DFT results

AgHgO (F-43m) by GGA-PBEsol => cell volume (Z = 4) 195.7 Å³